Calculated properties

crystal  space group  functional  remark  result
RbDyO2  R-3m  DFT (r2SCAN)  4f moments left out  net moment 0.00 μB/formula unit
francium zinc fluoride Fr3ZnF6  Fm-3m  DFT (r2SCAN)  -  total magnetic moment 1.0 μB/formula unit
BaAu2GeS4  I222  DFT (r2SCAN)  -  total magnetic moment 0.00 μB/formula unit
silver aluminum selenide AgAlSe2  P3m1  r2SCAN+rVV10  -  net magnetic moment 0.00 μB/formula unit